With PBE0, we obtain for rhombohedral In<sub>3</sub>Al<sub>2</sub>P<sub>3</sub>As<sub>2</sub> in R3m a minimum optical phonon frequency ω<sub>min</sub> at the Γ point (imaginary modes negative) of 40.86 cm⁻¹.
Calculations on Y3TaCo8 in R3m with SevenNet-l3i5 (machine-learned potential) yield a minimum optical phonon frequency ω<sub>min</sub> at the Γ point (imaginary modes negative) of 40.76 cm⁻¹.
Calculations on CsRbSbF5 in Amm2 (+1.6% biaxial strain in the (100) plane) with DFT (r2SCAN) yield a minimum optical phonon frequency ω<sub>min</sub> at the Γ point (imaginary modes negative) of 27.19 cm⁻¹, a direction-averaged optical dielectric constant of 2.334 and a static refractive index n(0) averaged over directions of 1.528.
With PBEsol+D3(BJ), we obtain for zinc-blende BP in F-43m (+1.5% shear strain between [110] and [001]) a minimum optical phonon frequency ω<sub>min</sub> at the Γ point (imaginary modes negative) of 821.1 cm⁻¹.